DFT results

Task: estimate the r2SCAN result for Rb$_{3}$BaMgSn [P4/nmm].
Answer: calculated density 2.38 g/cm^3 and E$_{coh}$ 1.85 eV atom⁻¹

Q: What does r²SCAN+rVV10 give for TlSbTe$_{2}$ [P$\bar{3}$m1]?
A: The E$_{form}$ is -0.22 eV atom⁻¹.

Experimentally, ZnSe (F-43m) has an electron mobility of 530 cm²/(V s) (300 K, undoped) and a hole mobility of 28 cm²/(V s) (300 K, undoped).
Task: estimate the PBEsol on HSE06 bands+SOC result for zinc-blende ZnSe [F-43m] (-2% biaxial strain in the (001) plane).
Answer: one-third of the trace of the electron mobility tensor at 300 K 827.4 cm² V⁻¹ s⁻¹, average electron mobility in the strained plane at 300 K 828.1 cm² V⁻¹ s⁻¹, 300 K electron mobility, perpendicular to the plane of strain 825.9 cm² V⁻¹ s⁻¹, orientation-averaged mobility of holes at 300 K 108.1 cm² V⁻¹ s⁻¹, average hole mobility in the strained plane at 300 K 121.0 cm² V⁻¹ s⁻¹ and hole mobility perpendicular to the strained plane at 300 K 82.34 cm² V⁻¹ s⁻¹

Q: What does r2SCAN give for Ba2GdCu4O8 [Cmmm]?
A: The net spin moment is 0.47 μB/atom.

Task: estimate the PBE result for In$_{2}$NSb [R3m] (remark: doubtful).
Answer: ⟨v$_{F}$⟩ 4.734 10⁵ m/s

Q: What does SevenNet-0 (machine-learned potential) give for CaHgOS [P63mc]?
A: The wavenumber of the lowest-lying optical phonon at the Brillouin zone centre (negative if imaginary) is 27.62 cm-1.

Task: estimate the PBEsol result for PtAlO$_{2}$ [R$\bar{3}$m].
Answer: electron-phonon resistivity at 300 K 4.6 uOhm cm

Q: What does r²SCAN+rVV10 give for ThUO$_{2}$N$_{2}$ [R$\bar{3}$m]?
A: The calculated bandgap is 1.31 eV.

Task: estimate the LDA result for CrF$_{2}$ [P2$_{1}$/c].
Answer: wavenumber of the lowest-lying optical phonon at the Brillouin zone centre (negative if imaginary) 59.83 cm-1

Q: What does PBEsol+D3(BJ) give for antifluorite K$_{2}$Se?
A: The calculated bandgap is 2.37 eV.

Task: estimate the a learned potential, on a structure that the potential relaxed and DFT didn't result for K$_{2}$FeO$_{3}$ [C2/c].
Answer: volume after relaxation with a machine-learning interatomic potential instead of DFT 15.01 Å3/atom, MLIP formation energy (MLIP-relaxed structure, no DFT relaxation) -1.631 eV atom⁻¹ and MLIP energy above competing phases (MLIP-relaxed structure, no DFT relaxation) 28 meV/atom

Q: What does mBJ give for ZrOS [P213]?
A: The hole effective mass m$_{h}$* harmonically averaged over directions is 0.737 m₀.